Pd12PtAu3 (#123) | r2SCAN meta-GGA | plasma frequency 5.10 eV | v_F,rms 3.67 ×10⁵ m/s | product of electrical resistivity ρ and carrier mean free path λ 9.47 ×10⁻¹⁶ Ω m² | plasma frequency along the direction where it is lowest 4.84 eV | largest principal value of ω_p 5.23 eV | ρ × λ (best axis) 8.85 ×10⁻¹⁶ Ω m²
MgRuSi4 (#140) | r2SCAN meta-GGA | plasma frequency 3.29 eV | v_F,rms 7.30 ×10⁵ m/s | product of electrical resistivity ρ and carrier mean free path λ 35.2 ×10⁻¹⁶ Ω m² | plasma frequency along the direction where it is lowest 1.50 eV | largest principal value of ω_p 5.29 eV | ρ × λ (best axis) 14.8 ×10⁻¹⁶ Ω m²
Rh2CuZn6 (#12) | r2SCAN meta-GGA | plasma frequency 5.55 eV | v_F,rms 6.85 ×10⁵ m/s | product of electrical resistivity ρ and carrier mean free path λ 11.4 ×10⁻¹⁶ Ω m² | plasma frequency along the direction where it is lowest 4.83 eV | largest principal value of ω_p 6.06 eV | ρ × λ (best axis) 9.59 ×10⁻¹⁶ Ω m²
Mn6NiGaN2 (#225) | r2SCAN meta-GGA | plasma frequency 3.00 eV | v_F,rms 3.81 ×10⁵ m/s | product of electrical resistivity ρ and carrier mean free path λ 23.1 ×10⁻¹⁶ Ω m² | transport spin polarization 38 %